DFT results

PBEsol+DMFT run on WNbC (P4/nmm) finished: electronic heat capacity coefficient = 3.414 mJ/(mol K²)
PBEsol+DMFT run on V2MoAl (Immm) finished: electronic heat capacity coefficient = 20.184 mJ/(mol K²)
PBEsol+DMFT run on AlCo5NbTi (Pmm2) finished: electronic heat capacity coefficient = 22.280 mJ/(mol K²)
PBEsol+DMFT run on Co (P4132) finished: electronic heat capacity coefficient = 16.58 mJ/(mol K²); vs lab value: Co (P63/mmc): Sommerfeld coefficient 4.73 mJ/(mol K²) (low-temperature specific heat)